CaAl₄O₇ [Pnma, No. 62] | r2SCAN | unit cell volume: 672.0 Å³ | number of formula units Z: 4
β-BiI [C2/m, No. 12] | r2SCAN+D3(BJ) | unit cell volume (16 atoms): 654.1 Å³ | volume per atom: 40.88 Å³
LuTe₃ [Cmcm, No. 63] | r2SCAN+rVV10 | unit cell volume: 465.4 Å³ | number of atoms in the cell: 16
In₃Al₃N₄P₂ [P3m1, No. 156] | LDA | unit cell volume (12 atoms): 188.4 Å³
HoPtSi [Pnma, No. 62] | r2SCAN | unit cell volume (12 atoms): 219.6 Å³ | volume per atom: 18.30 Å³
Ba₃CaS₄ [Cmmm, No. 65] | PBEsol | unit cell volume: 470.7 Å³ | number of formula units Z: 2
AlIn [P4/mmm] | PET-OMAD-S (machine-learned potential) | unit cell volume: 42.25 Å³ | number of formula units Z: 1
HfZr₂TiO₈ [P4̄m2, No. 115] | SevenNet-0 (machine-learned potential) | unit cell volume (12 atoms): 134.3 Å³
K₂NaGaP₂ [Ibam, No. 72] | r2SCAN+rVV10 | unit cell volume (24 atoms): 597.6 Å³
GdIn2 [P6/mmm] | PBEsol | unit cell volume (Z = 1): 74.18 Å³
ScAsS₃ [P2₁/m, No. 11] | rVV10 | unit cell volume (Z = 2): 220.2 Å³
Ba₂LaTaO₆ [R3̄, No. 148] | SCAN | unit cell volume (hexagonal axes, 30 atoms): 482.3 Å³
NiAl₂ [I4/mcm, No. 140] | PBE | unit cell volume: 168.2 Å³ | number of atoms in the cell: 12 | volume per atom: 14.02 Å³
Cs₂ZnZrSe₄ [Fddd, No. 70] | r2SCAN | unit cell volume: 3303 Å³ | number of formula units Z: 8
Ta2W2C3N [Fmm2] | PET-MAD-S 1.6 (machine-learned potential) | unit cell volume (Z = 4): 347.1 Å³
NbW₂SiGe₅ [Cm, No. 8] | PET-OMat-S (machine-learned potential) | unit cell volume: 279.2 Å³ | number of atoms in the cell: 18 | volume per atom: 15.51 Å³
Ti₂NbMo₅ [C2/m, No. 12] | PBEsol | unit cell volume (16 atoms): 248.8 Å³ | volume per atom: 15.55 Å³
PbCd3Se2Te2 [Pm] | PBE | unit cell volume: 564.4 Å³ | number of atoms in the cell: 16 | volume per atom: 35.28 Å³
Zr3HfTi4Si8 [Pmm2] | PBE | unit cell volume: 263.8 Å³ | number of formula units Z: 1
FeSeO [P2₁/c, No. 14] | PBEsol | unit cell volume: 139.6 Å³ | number of formula units Z: 4
BaAu4Sb4 [P42/n] | r2SCAN+rVV10 | unit cell volume: 478.4 Å³ | number of atoms in the cell: 18
LuScF₆ [P3̄m1, No. 164] | PBEsol | unit cell volume (8 atoms): 101.8 Å³
CsCrTe₂ [C2/m, No. 12] | r2SCAN | unit cell volume: 264.1 Å³ | number of formula units Z: 2 | volume per atom: 33.01 Å³
Hg₄ZnSe₅ [R3m, No. 160] | PBEsol | unit cell volume (hexagonal axes): 826.3 Å³ | number of formula units Z: 3
IrPtSi₂ [P2₁/m, No. 11] | PET-MAD-S 1.6 (machine-learned potential) | unit cell volume: 117.9 Å³ | number of formula units Z: 2
Li₂NiMnO₄ [Imma, No. 74] | r2SCAN+U | unit cell volume: 275.5 Å³ | number of formula units Z: 4
NiRu₃Si₈ [Pm3̄m, No. 221] | PBE | unit cell volume: 177.4 Å³ | number of atoms in the cell: 12 | volume per atom: 14.78 Å³
AcAg [Pm3̄m, No. 221] | r2SCAN | unit cell volume (Z = 1): 61.80 Å³
Li₂CdTe₂ [P2₁/m, No. 11] | PBEsol | unit cell volume: 259.9 Å³ | number of formula units Z: 2
Ga₂Al₂NP₃ [R3m, No. 160] | SevenNet-0+D3(BJ) (machine-learned potential) | unit cell volume (hexagonal axes, Z = 3): 416.2 Å³
Ti3SiC2 [P63/mmc] | r2SCAN | unit cell volume (Z = 2): 144.1 Å³
TaWMo₂Se₈ [Cm, No. 8] | PBE+D3(BJ) | unit cell volume (24 atoms): 482.1 Å³ | volume per atom: 20.09 Å³